First-principles data

PBEsol run on Sc2PSe (P4/mmm, #123) finished: product of resistivity and electron mean free path, averaged over directions = 14.71 10⁻¹⁶ Ω m², ρλ figure of merit for basal-plane transport = 14.69 10⁻¹⁶ Ω m², ρλ along the c-axis = 14.74 10⁻¹⁶ Ω m², ν_VRH = 0.234, aggregate compressional wave velocity VP = 6.482 km/s, polycrystalline transverse sound velocity = 3.817 km/s
r2SCAN run on Mg6ZnIn5 (P2/m) finished: CIELAB lightness L* = 93, a* (CIELAB colour) = -2, C* (CIELAB color) = 2
r2SCAN run on bertrandite Be4Si2O7(OH)2 finished: elastic stiffness constant C44 = 95.8 GPa, elastic stiffness constant C55 = 59.3 GPa, elastic stiffness constant C66 = 64.8 GPa
r2SCAN run on Ta3V8Sn (P3m1) finished: mean atomic volume = 15.1 Å3/atom
r2SCAN run on Ba2V2OSe2F2 (I4/mmm) finished: principal EFG component Vzz at the Se site = -2.58 ×10²¹ V/m², EFG asymmetry parameter η at the Se site = 0.00, principal EFG component Vzz at the F site = 1.05 ×10²¹ V/m², EFG asymmetry parameter η at the F site = 0.00
r2SCAN run on LaRuGeSi2 (I4mm), 99Ru Mössbauer spectrum finished: Ru Mössbauer shift δ (w.r.t. Ru metal) = -0.19 mm/s, quadrupolar coupling constant at the Ru nucleus = -0.13 mm/s, principal EFG component Vzz at the Ru site = -1.73 ×10²¹ V/m², EFG asymmetry parameter η at the Ru site = 0.00
r2SCAN+U run on CsNiScF6 (Imma, #74) finished: largest sphere-integrated spin magnetic moment = 1.75 Bohr magnetons, stabilization energy of the best altermagnetic state over the best competing magnetic state = -0.2 meV per magnetic atom
PBEsol run on Zr4V3CrGe4 (C2/m, #12), under 5 GPa pressure finished: mean atomic volume = 15.8 Å3/atom
r2SCAN+U run on Sr2MnGaO5 (Ima2), at 300 K finished: lattice thermal conductivity (kL) = 3.6 W/(m·K), lattice thermal conductivity without isotope scattering = 3.6 W/(m·K), lattice thermal conductivity of a polycrystal with 100 nm grains = 2.7 W/(m·K), lattice component of thermal diffusivity = 1.4 mm²/s, heat capacity at constant volume (Cv) = 2.51 MJ/(m³ K), Cv-weighted anharmonic phonon linewidth as % of frequency = 2.7
r2SCAN run on Ta4V2Si3C3 (C2/c, #15) finished: 2p orbital population per C atom (occupied states) = 3.3, EF-referenced center of mass of the occupied C 2p partial DOS = -4.99 eV
HSE06 run on C18H20B2F6MnN12Sb (P-1, #2) finished: calculated smallest direct band-gap energy Eg,dir = 3.64 eV, calculated band gap including spin-orbit coupling = 3.53 eV
r2SCAN+rVV10 run on C8H5F (P21/c, #14) finished: average partial charge on carbon by Bader partitioning = 0.02 e, average partial charge on fluorine by Bader partitioning = -0.70 e